## monoclinic Ho5SiS5 [Cm]
Meep, on r2SCAN results
wire-grid polarisation extinction ratio for 365 nm light: 9.1 dB
wire-grid transmittance T at λ = 365 nm: 78 %